[r2SCAN] SnCrIn₃₄Mg₄N₄₀ in Pm, no. 6: unit-cell volume = 1227 Å³, number of atoms in the cell = 80
[PET-MAD-S 1.6+D3(BJ) (machine-learned potential)] Au₂AgK₂FrSb₂ in C2/m, no. 12: unit-cell volume (16 atoms) = 514.2 Å³
[r²SCAN+D3(BJ)] ZnCsSbCl₆ in P312, no. 149: unit-cell volume (9 atoms) = 296.4 Å³
[PBE] Pt₃ErSi in P4mm, no. 99: unit-cell volume (Z = 1) = 89.10 Å³, volume per atom = 17.82 Å³
[r²SCAN+rVV10] C₁₄H₁₆N₂NiO₆ in P2₁/c, no. 14: unit-cell volume (78 atoms) = 658.3 Å³
[rigid-ion Morse (force field)] 2H-ScCuO₂: unit-cell volume = 101.8 Å³, number of atoms in the cell = 8
[rev-vdW-DF2] Sn5Ge3P8 in Cm: unit-cell volume = 796.4 Å³, number of formula units Z = 2, volume per atom = 24.89 Å³
[PBE+D3] cubic TaYBa₂O₆: unit-cell volume = 605.6 Å³, number of formula units Z = 4